First-principles data

| Compound | Space group | Method | Remark | Result |
|---|---|---|---|---|
| rhombohedral MgCd2ZnO4 | #160 | PET-OMat-S (machine-learned potential) | - | unit-cell volume (hexagonal axes, 24 atoms) 350.1 Å³ |
| rhombohedral PbSnTe3 | #160 | rev-vdW-DF2 | - | unit-cell volume (hexagonal axes) 491.5 Å³; number of atoms in the cell 15; volume per atom 32.77 Å³ |
| orthorhombic Cd2PbSnS4 | #65 | DFT-r2SCAN | - | unit-cell volume 365.7 Å³; number of atoms in the cell 16 |
| HfZrTiN2 | Cm | SOGGA | - | unit-cell volume 258.3 Å³; number of atoms in the cell 20 |
| cubic K7NaO4 | #215 | DFT-PBEsol | - | unit-cell volume (12 atoms) 245.8 Å³; volume per atom 20.49 Å³ |
| cubic PrPd2In | #225 | DFT-r2SCAN | - | unit-cell volume (Z = 4) 332.5 Å³; volume per atom 20.78 Å³ |
| monoclinic Au2Ga2SSe3 | #5 | rev-vdW-DF2 | - | unit-cell volume 381.0 Å³; number of formula units Z 2; volume per atom 23.81 Å³ |
| A15 V3Pd | Pm-3n | DFT-HSE06 | - | unit-cell volume 107.7 Å³; number of atoms in the cell 8 |
| rhombohedral SrIrAl2 | #160 | DFT-r2SCAN | - | unit-cell volume (hexagonal axes) 278.9 Å³; number of atoms in the cell 12 |
| trigonal ScIn3S6 | #162 | r2SCAN+rVV10 | - | unit-cell volume 218.3 Å³; number of atoms in the cell 10 |
| trigonal silver fulminate (AgNCO) | #148 | DFT-r2SCAN | - | unit-cell volume (hexagonal axes, Z = 18) 1191 Å³ |
| tetragonal RuPdSi2 | #123 | DFT-PBEsol | - | unit-cell volume 52.26 Å³; number of atoms in the cell 4 |
| monoclinic NiAl7 | #12 | DFT-r2SCAN | - | unit-cell volume 237.8 Å³; number of formula units Z 2 |
| LaHfTa3O11 | C2 | DFT-r2SCAN | - | unit-cell volume (Z = 4) 851.8 Å³; volume per atom 13.31 Å³ |
| CuIn2 | P-3m1 | PET-MAD-S 1.6 (machine-learned potential) | - | unit-cell volume (3 atoms) 60.86 Å³ |
| cubic NiMg | #221 | DFT-PBE | - | unit-cell volume (2 atoms) 28.33 Å³; volume per atom 14.16 Å³ |
| hexagonal SbVS4 | #187 | PBE+D3(BJ) | - | unit-cell volume (Z = 1) 115.2 Å³; volume per atom 19.20 Å³ |
| trigonal S | #152 | DFT-r2SCAN | doubtful: it relaxed to a cell whose proportions differ from the given one's by over 8% | unit-cell volume (3 atoms) 80.63 Å³ |
| tetragonal MnPd9Au2 | #123 | PET-OMat-S (machine-learned potential) | - | unit-cell volume 187.6 Å³; number of formula units Z 1; volume per atom 15.63 Å³ |
| orthorhombic KNa2MgH5 | #71 | DFT-r2SCAN | - | unit-cell volume 250.2 Å³; number of atoms in the cell 18 |
| hexagonal Hf3SnN2 | #194 | DFT-r2SCAN | - | unit-cell volume (12 atoms) 178.2 Å³ |
| Cu2Bi2O2SSe | P4mm | r2SCAN+D4 | - | unit-cell volume 131.6 Å³; number of atoms in the cell 8; volume per atom 16.45 Å³ |
| rhombohedral ZrGeBr6 | #148 | HSE06+D3 | - | unit-cell volume (hexagonal axes, 24 atoms) 690.5 Å³ |
| orthorhombic Cs2BeF4 | #62 | DFT-r2SCAN | - | unit-cell volume 535.1 Å³; number of atoms in the cell 28 |
| hexagonal MgS | #186 | DFT-r2SCAN | - | unit-cell volume 181.5 Å³; number of atoms in the cell 8 |
| orthorhombic Ba2SiO4 | - | DFT-PBEsol | - | unit-cell volume (28 atoms) 437.3 Å³ |
| Hf3TiN | Pm-3m | DFT-r2SCAN | - | unit-cell volume 87.52 Å³; number of atoms in the cell 5; volume per atom 17.50 Å³ |
| cubic CsGeBr3 | #221 | DFT-PBEsol | - | unit-cell volume (Z = 1) 165.6 Å³ |
| Hf12Pb5B6Bi4 | P-62m | DFT-r2SCAN | - | unit-cell volume 582.9 Å³; number of atoms in the cell 27 |
| trigonal MgZn2Te3 | #156 | DFT-r2SCAN | - | unit-cell volume 181.3 Å³; number of atoms in the cell 6 |
| tetragonal InAl2As3 | #119 | r2SCAN+rVV10 | - | unit-cell volume (12 atoms) 292.6 Å³ |
| RbNaGe2H6 | Pm | DFT (LDA) | - | unit-cell volume 145.3 Å³; number of atoms in the cell 10; volume per atom 14.53 Å³ |